{"compound": "cubic Be2Fe", "space_group": "Fd-3m, cubic", "method": "DFT (r2SCAN)", "ρ [g/cm³]": 4.73, "decomposition energy ΔE_d (compound minus competing phases) [meV per atom]": 6, "cohesive energy (E_coh) [eV/atom]": 4.31, "DOS at the Fermi level [per eV per atom]": 0.31, "observed": "Be2Fe (P63/mmc): density 4.632 g/cm³ (X-ray density)"}
{"compound": "tetragonal As4HgMgSn2", "space_group": "I-4, tetragonal", "system": "Mg vacancy", "method": "r2SCAN+rVV10 with HSE06 band edges", "remark": "further charges may be stable", "number of unpaired electrons per defect of charge +1": 1, "number of unpaired electrons per defect of charge 0": 0.00, "number of unpaired electrons per defect of charge -2": 0.00}
{"compound": "AgCd3PS6", "space_group": "Cc", "method": "DFT (r2SCAN)", "m*_h,b [mₑ]": 0.93, "hole effective mass along c [mₑ]": 2.9, "effective mass of holes normal to the (100) plane [mₑ]": 4.5}
{"compound": "hexagonal Ge2In3IrLa3", "space_group": "P-62m, hexagonal", "method": "DFT (r2SCAN)", "average imaginary part of the interband relative permittivity (800–2500 nm)": 17}